Simulation summary

BaAu₄Ge₂ in #12
functional: r2SCAN meta-GGA
ε1 at 633 nm: 0.88
imaginary part of the relative permittivity at 633 nm: 21

Ti₇Co₃ in #186
functional: r2SCAN meta-GGA
ε1 at 633 nm: -0.72
imaginary part of the relative permittivity at 633 nm: 28

Pt3AuB in C2/m
functional: r2SCAN meta-GGA
ε1 at 633 nm: -9.0
imaginary part of the relative permittivity at 633 nm: 17

IrZn₇ in #225
functional: r2SCAN meta-GGA
ε1 at 633 nm: -7.2
imaginary part of the relative permittivity at 633 nm: 21